* cubic ScWF6 [Fm-3m, No. 225]: r2SCAN meta-GGA unit cell volume (32 atoms) 537.3 Å³
* tetragonal Ta2Ge [I4/mcm, No. 140]: rMS-RPBEl cell volume V 199.7 Å³, number of atoms in the cell 12
* rhombohedral Ga7P2As4Sb [R3m, No. 160]: HSE06 hybrid DFT unit cell volume (hexagonal axes) 965.9 Å³, number of atoms in the cell 42, volume per atom 23.00 Å³
* hexagonal osmium diboride [P6_3/mmc, No. 194]: r2SCAN meta-GGA unit cell volume (Z = 2) 54.18 Å³
* monoclinic Pb8Se3S3 [C2/m, No. 12]: SevenNet-l3i5 (machine-learned potential) cell volume V 845.5 Å³, number of formula units Z 2
* tetragonal ordered ZnS0.8Se0.2 [I-4m2, No. 119]: DFT (PBEsol) unit-cell volume 396.8 Å³, number of atoms in the cell 20, volume per atom 19.84 Å³
* tetragonal SrBaHf2O6 [P4/mmm, No. 123]: WC unit cell volume 140.6 Å³, number of formula units Z 1
* tetragonal Li2SrGeS4 [I-42m, No. 121]: r2SCAN meta-GGA cell volume V 336.6 Å³, number of atoms in the cell 16